DFT results

## RhGa$_3$ (No. 136)
r²SCAN results
remark: has imaginary modes
min. phonon freq. (imag. as negative): -31 cm^-1
maximum phonon frequency: 308 cm^-1

## Ca$_2$LaSbO$_6$ (No. 14)
r²SCAN results
remark: has imaginary modes
min. phonon freq. (imag. as negative): -66 cm^-1
maximum phonon frequency: 704 cm^-1
highest LO phonon frequency at Γ: 702 cm^-1

## InAlW$_2$O$_8$ (No. 164)
r2SCAN+U results
remark: has imaginary modes
min. phonon freq. (imag. as negative): -37 cm^-1
maximum phonon frequency: 1043 cm^-1

## SiTeSe (No. 12)
r2SCAN+rVV10 results
remark: has imaginary modes
min. phonon freq. (imag. as negative): -31 cm^-1
maximum phonon frequency: 519 cm^-1

## Fe15O16 (C2/m)
r2SCAN+U results
remark: has imaginary modes
min. phonon freq. (imag. as negative): -409 cm^-1
maximum phonon frequency: 684 cm^-1
highest LO phonon frequency at Γ: 676 cm^-1

## Tl$_2$Sr(SeO$_4$)$_2$ (No. 166)
r²SCAN results
remark: has imaginary modes
min. phonon freq. (imag. as negative): -63 cm^-1
maximum phonon frequency: 919 cm^-1
highest LO phonon frequency at Γ: 919 cm^-1

## SrV(PO4)2 (C2/m)
r2SCAN+U results
remark: has imaginary modes
min. phonon freq. (imag. as negative): -55 cm^-1
maximum phonon frequency: 1187 cm^-1

## BiFeOTe$_2$ (No. 1)
r²SCAN results
remark: has imaginary modes
min. phonon freq. (imag. as negative): -52 cm^-1